DFT results

monoclinic AcCeLi₂Se₄ (P2/m, #10); r²SCAN+rVV10; electron occupation of the 4p subshell per selenium atom: 4.7; mean energy of the filled selenium 4p states measured from the valence band edge: -2.72 eV
RuAuF6 (R-3); DFT-PBEsol (remark: not the ground state); mean atomic volume: 14.7 Å³/atom
triclinic MnLaN₂ (P1, #1); DFT-r2SCAN; crystal binding energy relative to isolated atoms: 5.30 eV/atom; mass per unit volume: 6.19 g/cc
CrNbO4 (C2/m), at 600 K; r²SCAN+U; median phonon MFP for thermal transport: 34 nm; median speed of heat-carrying phonons: 3.7 km s⁻¹; median τ of heat-carrying phonons: 7.1 ps
monoclinic Pu₃FeRb₂O₁₂ (C2/m, #12); DFT-r2SCAN; magnetization: 0.38 T
Y4Se3STe2 (C2); DFT-HSE06; computed E_gap: 2.29 eV
tetragonal Zn₂HgAuMg₂Sc₂ (P-4m2, #115); DFT-r2SCAN; bandwidth of hyperbolic dispersion: 0.00 eV; mean ε2 over 800–2500 nm (interband only, no Drude term): 37
rhombohedral Zn₂Cu₂Mg (R-3m, #166); DFT-r2SCAN; dNN(Cu–Cu): 2.42 Å; Cu–Zn nearest-neighbor distance: 2.54 Å; Mg–Cu nearest-neighbor distance: 2.64 Å
Nb (Im-3m); DFT-r2SCAN; reflectance dip wavelength: 570 nm; dip reflectance: 54 %
cubic Cu₄YMg (F-43m, #216), in the unit cell of MgYCo₄; DFT-HSE06; frequency of the lowest Γ-point optical mode (negative values denote imaginary frequencies): 120.8 cm-1
tetragonal AlGa₂BSb₄ (I-42m, #121); PET-OMAD-S (machine-learned potential); mean atomic volume: 25.5 Å³/atom
monoclinic PaNa₃Ge₂Te₆ (C2/m, #12); r²SCAN+rVV10; mean atomic volume: 30.0 Å³/atom